First-principles data

- Ca<sub>3</sub>La<sub>2</sub>Ag<sub>9</sub> (C222): r²SCAN hull distance 95 meV/atom, E<sub>coh</sub> 3.05 eV atom⁻¹, N(E<sub>F</sub>) 0.54 per eV per atom, γ<sub>bare</sub> 17.8 mJ/(mol K²), mass density 6.97 g/cm3
- NiPd<sub>12</sub>Zn<sub>3</sub> (P4/mmm): r²SCAN hull distance 45 meV/atom, E<sub>coh</sub> 3.87 eV atom⁻¹, N(E<sub>F</sub>) 1.06 per eV per atom, γ<sub>bare</sub> 39.8 mJ/(mol K²), mass density 11.05 g/cm3
- Ca<sub>3</sub>Ni<sub>3</sub>Si<sub>2</sub> (Pnma): r²SCAN hull distance 0.0 meV/atom, E<sub>coh</sub> 4.21 eV atom⁻¹, N(E<sub>F</sub>) 0.53 per eV per atom, γ<sub>bare</sub> 9.92 mJ/(mol K²), mass density 3.59 g/cm3
- BaPd<sub>2</sub>InSn (P4/nmm): r²SCAN hull distance 6 meV/atom, E<sub>coh</sub> 3.90 eV atom⁻¹, N(E<sub>F</sub>) 0.64 per eV per atom, γ<sub>bare</sub> 7.50 mJ/(mol K²), mass density 7.87 g/cm3, DFT+SOC formation energy -0.721 eV atom⁻¹
- PaPt6In (P4/mmm): r²SCAN hull distance 0.0 meV/atom, E<sub>coh</sub> 6.17 eV atom⁻¹, N(E<sub>F</sub>) 0.05 per eV per atom, γ<sub>bare</sub> 0.96 mJ/(mol K²), mass density 18.45 g/cm3, DFT+SOC formation energy -0.795 eV atom⁻¹
- Ni<sub>4</sub>AuGa (C2/m): r²SCAN hull distance 105 meV/atom, E<sub>coh</sub> 4.23 eV atom⁻¹, N(E<sub>F</sub>) 0.96 per eV per atom, γ<sub>bare</sub> 13.62 mJ/(mol K²), mass density 11.46 g/cm3, DFT+SOC formation energy -0.093 eV atom⁻¹
- ScAu<sub>8</sub>Zn<sub>4</sub> (I4/mmm): r²SCAN hull distance 56 meV/atom, E<sub>coh</sub> 3.18 eV atom⁻¹, N(E<sub>F</sub>) 0.33 per eV per atom, γ<sub>bare</sub> 10.1 mJ/(mol K²), mass density 13.96 g/cm3, DFT+SOC formation energy -0.319 eV atom⁻¹
- NbMnNi (Amm2): r²SCAN hull distance 58 meV/atom, E<sub>coh</sub> 4.91 eV atom⁻¹, N(E<sub>F</sub>) 0.90 per eV per atom, γ<sub>bare</sub> 6.33 mJ/(mol K²), mass density 8.42 g/cm3